Task: estimate the r2SCAN+rVV10 result for HgS (I-43m).
Answer: VB1–VB2 splitting 0.00 eV

Task: estimate the r2SCAN result for the Se 3d core level of ZnBe2Se3 (Cc) (reference: 2H-NbSe2, in space group 194).
Answer: VBM-referenced binding energy (BE) 53.54 eV, XPS chemical shift 0.44 eV, initial-state contribution to the core-level shift -0.58 eV and screening contribution to the core-level shift 1.02 eV

Task: estimate the r2SCAN result for rhombohedral La2IrAu (R-3m).
Answer: DOS at E_F 0.41 per eV per atom

Task: estimate the r2SCAN result for orthorhombic SmRu2B2 (Fddd).
Answer: real part of the relative permittivity at 633 nm 7.0 and ε″(633 nm) 24

Q: What does r2SCAN+rVV10 give for triclinic C26H28CoN4O12 (P-1)?
A: The shear modulus G is 8.0 GPa, the modulus of elasticity is 21.1 GPa, the Poisson ratio (ν) is 0.32, the crystallographic density D_x is 1.59 g/cc, the bulk modulus (K) is 15.1 GPa and the universal anisotropy index (5G_V/G_R + K_V/K_R − 6) is 13.

Task: estimate the r2SCAN+U result for Mg6CoO8 (Fm-3m).
Answer: vib. free energy (50 K) 77 meV/atom, vib. free energy (100 K) 76 meV/atom, vib. free energy (200 K) 72 meV/atom, vib. free energy (298 K) 62 meV/atom, vib. free energy (600 K) -5 meV/atom and vib. free energy (1000 K) -147 meV/atom

Task: estimate the r2SCAN result for tetragonal Pb3MgSe4 (I4/mmm).
Answer: calculated band gap E_g 0.69 eV

Task: estimate the r2SCAN result for orthorhombic Ca2Au5Zn4 (Immm).
Answer: plasma frequency 4.54 eV, root-mean-square Fermi velocity 6.66 ×10⁵ m/s, ρ_0λ product 17.4 ×10⁻¹⁶ Ω m², ω_p,min 3.52 eV, max. plasma freq. 5.60 eV and ρλ product along the best axis 12.8 ×10⁻¹⁶ Ω m²

Q: What does r2SCAN+rVV10 give for monoclinic PdGaF7 (C2/c)?
A: The V/N is 12.3 Å³/atom.

Task: estimate the r2SCAN result for monoclinic Zr2O(AsO4)2 (C2/m) (T = 600 K).
Answer: median v_g of heat-carrying phonons along the direction of lowest κ 1.9 km/s and median phonon scattering time for heat-carrying modes in the direction of poorest heat conduction 3.0 ps

Task: estimate the r2SCAN result for cubic TiRuTe (F-43m).
Answer: incompressibility 158 GPa

Task: estimate the MACE-MPA-0 (machine-learned potential) result for a neutral gallium vacancy (site 6 of 6) in orthorhombic Ga6AlP3As4 (Imm2) (28-atom supercell, referenced to the pure elements).
Answer: formation energy E_f 3.01 eV

Q: What does r2SCAN+rVV10 give for triclinic AlPSe3S (P1) (T = 300 K)?
A: The phonon frequency below which 50% of the heat is carried is 42 cm⁻¹ and the phonon frequency below which 90% of the heat is carried is 118 cm⁻¹.

Q: What does r2SCAN give for orthorhombic La2AuGa (Amm2)?
A: The net magnetization is 0.03 μB per atom.

Q: What does r2SCAN give for monoclinic ZrTiPt2Sn2 (Pm)?
A: The V/N is 20.7 Å³/atom.

Q: What does PET-OMAD-S (machine-learned potential) give for orthorhombic Al3P2As (Imm2)?
A: The V/N is 21.2 Å³/atom.

Task: estimate the r2SCAN+rVV10 result for monoclinic K2AgCdBr6 (P21/c).
Answer: E above hull 47 meV/atom, cohesion energy 2.71 eV per atom and crystallographic density D_x 4.30 g/cc

Task: estimate the r2SCAN+rVV10 result for trigonal Ag2MgTe2 (P-3m1).
Answer: crystallographic density D_x 6.63 g/cc, signed distance to the hull of all other phases (positive above) 41 meV/atom and cohesion energy 3.05 eV per atom

Q: What does MACE-MPA-0 (machine-learned potential) give for orthorhombic Ga2Al4AsSb5 (Pmm2)?
A: The V/N is 28.7 Å³/atom.

Q: What does r2SCAN give for dolomite (CaMg(CO3)2)?
A: The r²SCAN energy gap without spin-orbit interaction is 5.87 eV.

Task: estimate the r2SCAN result for orthorhombic SrYAgSe2S (Cmcm).
Answer: average on-site IFC (Ag) 71 N/m, average on-site IFC (Sr) 50 N/m, average on-site IFC (Y) 105 N/m, average on-site IFC (Se) 88 N/m and average on-site IFC (S) 104 N/m

Q: What does r2SCAN with HSE06 band edges give for a Mo2S3 contact to AlGaN2(0001) (remark: this method failed its lab check)?
A: The electron injection barrier is 1.24 eV and the hole injection barrier is 2.94 eV.

Task: estimate the rev-vdW-DF2 result for rocksalt LaN.
Answer: heat of formation -1.46 eV per atom
Measurements on LaN (Fm-3m) find a formation enthalpy of -303 kJ/mol (298 K).

Task: estimate the r2SCAN+rVV10 result for the Pn-3m Cu2O(110)/Fddd Sc2Te3(001) interface.
Answer: closest atomic contact across the interface 2.00 Å